{"formula": "Tb3PS2", "sg": "Immm, no. 71", "case": "wavelength: 555, thickness: 200", "xc": "DFT (PBEsol)", "least plasma energy over polarisations [eV]": 5.32, "ratio of the second-greatest to the greatest of the three principal plasma energies": 0.93, "width of the clear window above the lowest plasmon [eV]": 0.00, "reflectance at 555 nm [%]": 12, "plasmonic quality −ε1/ε2 at 555 nm": 0.00, "lightness L*": 45}
{"formula": "Be12AlB6", "sg": "C2/m", "xc": "r2SCAN meta-GGA", "least plasma energy over polarisations [eV]": 5.73, "ratio of the second-greatest to the greatest of the three principal plasma energies": 1, "share of sunlight that a flat surface absorbs [%]": 30, "transmittance of daylight through a film 10 nm thick [%]": 81, "plasmonic quality −ε1/ε2 at 633 nm": 3.60, "reflectance at 633 nm [%]": 85}
{"formula": "strontium lanthanum oxide Sr2LaO3", "sg": "P-3m1, no. 164", "xc": "r2SCAN meta-GGA", "least plasma energy over polarisations [eV]": 0.98, "ratio of the second-greatest to the greatest of the three principal plasma energies": 1, "share of sunlight that a flat surface absorbs [%]": 59, "transmittance of daylight through a film 10 nm thick [%]": 88, "plasmonic quality −ε1/ε2 at 633 nm": 0.73, "reflectance at 633 nm [%]": 41}
{"formula": "Ca2Hf2ON3", "sg": "R-3m, no. 166", "xc": "r2SCAN meta-GGA", "least plasma energy over polarisations [eV]": 4.08, "ratio of the second-greatest to the greatest of the three principal plasma energies": 1, "share of sunlight that a flat surface absorbs [%]": 56, "transmittance of daylight through a film 10 nm thick [%]": 91, "plasmonic quality −ε1/ε2 at 633 nm": 0.00, "reflectance at 633 nm [%]": 5}
{"formula": "LiSc3O3N", "sg": "Pm-3m", "xc": "r2SCAN meta-GGA", "least plasma energy over polarisations [eV]": 4.44, "ratio of the second-greatest to the greatest of the three principal plasma energies": 1, "share of sunlight that a flat surface absorbs [%]": 47, "transmittance of daylight through a film 10 nm thick [%]": 91, "plasmonic quality −ε1/ε2 at 633 nm": 0.77, "reflectance at 633 nm [%]": 43}
{"formula": "scandium hafnium nitride Sc3HfN4", "sg": "Cmmm, no. 65", "xc": "r2SCAN meta-GGA", "least plasma energy over polarisations [eV]": 5.05, "ratio of the second-greatest to the greatest of the three principal plasma energies": 1, "share of sunlight that a flat surface absorbs [%]": 46, "transmittance of daylight through a film 10 nm thick [%]": 95, "plasmonic quality −ε1/ε2 at 633 nm": 0.00, "reflectance at 633 nm [%]": 1}